DFT results

compound  space group  case  method  result
LiAlSe2 (lithium aluminum diselenide)  P-3m1  -  r2SCAN  Tr(κL)/3 at 300 K 3.441 W m-1 K-1; κph(300 K) perpendicular to the c axis 4.326 W m-1 K-1; c-axis κ_lat at 300 K 1.670 W m-1 K-1; isotopically pure lattice thermal conductivity κ_pure at 300 K, averaged over x, y and z 3.510 W m-1 K-1
GeS2 (germanium(IV) sulfide)  I-42d  -  PET-OMat-S (machine-learned potential)  Tr(κL)/3 at 300 K 6.009 W m-1 K-1; κph(300 K) perpendicular to the c axis 5.701 W m-1 K-1; c-axis κ_lat at 300 K 6.624 W m-1 K-1; isotopically pure lattice thermal conductivity κ_pure at 300 K, averaged over x, y and z 6.147 W m-1 K-1
AlBNP  Pmc21  +1.5% biaxial strain in the (100) plane  PET-OMat-S+D3(BJ) (machine-learned potential)  Tr(κL)/3 at 300 K 65.37 W m-1 K-1; isotopically pure lattice thermal conductivity κ_pure at 300 K, averaged over x, y and z 66.19 W m-1 K-1
yttrium lutetium nickel antimonide (YLu3Ni4Sb4)  P-43m  -  PBEsol  Tr(κL)/3 at 300 K 7.046 W m-1 K-1; isotopically pure lattice thermal conductivity κ_pure at 300 K, averaged over x, y and z 7.123 W m-1 K-1